Computed values

According to r²SCAN, LaScOTe2 [P4/nmm, No. 129] has a unit cell volume of 263.4 Å³ and a number of formula units Z of 2.
At the SevenNet-0+D3(BJ) (machine-learned potential) level, Sr2Ag2ZrSe4S [Cm, No. 8] shows a unit cell volume (Z = 2) of 482.7 Å³ and a volume per atom of 24.14 Å³.
According to r2SCAN+D4, C4N4S4 [P-1] has a volume of the unit cell (12 atoms) of 171.4 Å³ and a volume per atom of 14.28 Å³.
According to GGA-PBEsol, MgAuP [P4/nmm, No. 129] has a cell volume V of 105.4 Å³ and a number of atoms in the cell of 6.
At the MACE-MPA-0 (machine-learned potential) level, BaSi [Cmcm, No. 63] shows a volume of the unit cell (8 atoms) of 252.9 Å³ and a volume per atom of 31.62 Å³.
At the r2SCAN+SOC level, Zn2InAs2 [I4/mmm, No. 139] shows a unit cell volume of 214.6 Å³ and a number of formula units Z of 2.
According to r²SCAN, NiCu4Zn4 [I4/mmm, No. 139] has a unit-cell volume (18 atoms) of 220.3 Å³ and a volume per atom of 12.24 Å³.
At the MACE-MPA-0+D3(BJ) (machine-learned potential) level, SnGe2SiTe4S4 [P2, No. 3] shows a volume of the conventional unit cell of 340.7 Å³ and a number of formula units Z of 1.
At the r²SCAN level, MgInAlO4 [R3m] shows a cell volume V (hexagonal axes) of 233.8 Å³ and a number of atoms in the cell of 21.
According to SevenNet-l3i5 (machine-learned potential), ordered W0.75Mo0.25N [Fmm2, No. 42] has a conventional cell volume of 665.7 Å³ and a number of atoms in the cell of 64.
At the BEEF-vdW level, IrB [Pnma, No. 62] (remark: doubtful) shows a unit cell volume (8 atoms) of 92.36 Å³.
According to r²SCAN, Nb4O5 [Cmmm, No. 65] has a cell volume of 221.8 Å³ and a number of formula units Z of 2.
According to r2SCAN+D3(BJ), trigonal Se [P3221] has a conventional cell volume of 81.04 Å³ and a number of atoms in the cell of 3.
According to r2SCAN+U, NaNiAlF6 [P42nm, No. 102] has a unit cell volume of 200.2 Å³ and a number of formula units Z of 2.
According to r2SCAN+U, MnGeBO5 [Pnnm] has a cell volume V of 332.8 Å³, a number of formula units Z of 4 and a volume per atom of 10.40 Å³.
According to GGA-PBEsol, LaNbMnGe2 [I-4m2] has a unit-cell volume (Z = 2) of 191.9 Å³.
According to OFR2, cubic Laves phase NbCr2 has a unit cell volume (Z = 8) of 323.2 Å³.
At the MACE-MPA-0+D3(BJ) (machine-learned potential) level, Hg2SnSiAs4 [I-4, No. 82] shows a unit cell volume of 417.9 Å³, a number of formula units Z of 2 and a volume per atom of 26.12 Å³.
At the GGA-PBEsol level, BaPbAsI [Pmm2, No. 25] shows a volume of the conventional unit cell of 191.6 Å³ and a number of formula units Z of 1.
At the r2SCANh level, beta-NaFeO2-type LiInSe2 shows a conventional cell volume (Z = 4) of 420.6 Å³.
At the AM05 level, Sb6WO12 [R-3, No. 148] shows a volume of the conventional unit cell (hexagonal axes, 57 atoms) of 906.2 Å³.
According to r²SCAN, YTaNb3N5 [R-3m, No. 166] has a cell volume V (hexagonal axes) of 676.2 Å³, a number of atoms in the cell of 60 and a volume per atom of 11.27 Å³.
At the GGA-PBEsol level, K2PdCu2Cl8 [C2/m, No. 12] shows a unit-cell volume of 621.8 Å³ and a number of atoms in the cell of 26.
According to r2SCAN+rVV10, Na4TlBr5 [I4/m, No. 87] has a unit cell volume of 564.0 Å³, a number of formula units Z of 2 and a volume per atom of 28.20 Å³.